Simulation summary

We ran r²SCAN on rhombohedral Au₂NNi₆S (R3̄m) and found that its intensity reflection coefficient at 450 nm is 39 %, its intensity reflection coefficient at 550 nm is 41 %, its intensity reflection coefficient at 633 nm is 44 % and its intensity reflection coefficient at 650 nm is 45 %.

We ran r²SCAN on monoclinic Ag₂La₃Si₄ (C2/m) and found that its stiffness matrix element C11 is 142 GPa, its stiffness matrix element C12 is 55.8 GPa, its stiffness matrix element C13 is 49.2 GPa, its stiffness matrix element C22 is 149 GPa, its stiffness matrix element C23 is 58.1 GPa and its stiffness matrix element C33 is 156 GPa.

We ran SOGGA on Cu4SnO5 (I4/m) and found that its mean atomic volume is 10.5 Å³/atom.

We ran r²SCAN on tetragonal Fe₂MnTi₃ (P4/mmm) and found that its magnetization is 0.093 T and its P(E_F) is -53 %.

When tetragonal ordered Hf₀.₅Ti₀.₅Pd₇ (P4/mmm) is calculated with r²SCAN, the Hf-site V_zz is -2.92 ×10²¹ V/m², the asymmetry parameter η of the Hf EFG tensor is 0.00, the Hf quadrupolar coupling magnitude is 238 MHz, the highest pure quadrupole resonance frequency of hafnium is 51.0 MHz, the Ti-site V_zz is -1.39 ×10²¹ V/m² and the asymmetry parameter η of the Ti EFG tensor is 0.00.

We ran r2SCAN+rVV10 on TiTeSe (C2/m) and found that its selenium 4p occupation number per atom is 4.5 and its selenium 4p band centre (filled states only, Fermi level at zero) is -3.37 eV.

When monoclinic Se₃SnU (P2₁/m) is calculated with r2SCAN+rVV10 shifted to the HSE06 gap, the long-wavelength refractive index is 3.47, the high-frequency dielectric constant ε_∞ is 12.0, the refractive index at 589 nm is 3.66, the long-wavelength birefringence is 0.390, the optical anisotropy Δn (589 nm) is 0.499 and the threshold energy for direct absorption of 1 per micrometer is 1.18 eV.

We ran r²SCAN on orthorhombic Ag₄Al₃Y₂ (Fmmm) (remark: elastically unstable) and found that its mass density is 6.66 g/cc.